Calculated properties

According to r²SCAN+rVV10, MoGe3P5 [P4/nmm] has a unit-cell volume (18 atoms) of 295.0 Å³ and a volume per atom of 16.39 Å³.
At the r2SCAN level, AuGa3O6 [Pmna] shows a volume of the unit cell (20 atoms) of 235.8 Å³ and a volume per atom of 11.79 Å³.
According to GAM, Sn4Se3Te [R-3m] has a cell volume V (hexagonal axes) of 764.8 Å³ and a number of formula units Z of 3.
At the r²SCAN+rVV10 level, C20H18Fe3N4O18 [P-1] shows a unit-cell volume (63 atoms) of 557.5 Å³ and a volume per atom of 8.850 Å³.
According to r2SCAN, Zn2Sc2O5 [R3m] has a unit cell volume (hexagonal axes) of 329.4 Å³ and a number of atoms in the cell of 27.
According to r2SCAN, LiMn6P4 [P-6m2] has a cell volume of 138.5 Å³ and a number of atoms in the cell of 11.
At the HSE06 level, LaSc3 [Cmmm] shows a unit cell volume (8 atoms) of 223.2 Å³.
At the Stillinger-Weber (force field) level, Cd2Hg3ZnTe6 [Cm] shows a unit cell volume of 788.3 Å³ and a number of formula units Z of 2.
At the HSE06 level, LiRaF3 [P63/mmc] shows a unit cell volume (Z = 2) of 137.1 Å³.
At the MACE-MPA-0+D3(BJ) (machine-learned potential) level, Sc2AlInN4 [Pmm2] shows a volume of the conventional unit cell of 86.63 Å³, a number of formula units Z of 1 and a volume per atom of 10.83 Å³.
According to PBEsol, LaCuIn2Si [Imm2] has a volume of the unit cell (Z = 2) of 213.2 Å³ and a volume per atom of 21.32 Å³.
At the PBEsol level, Cs2ZrCl6 [Fm-3m] shows a unit cell volume of 1113 Å³ and a number of atoms in the cell of 36.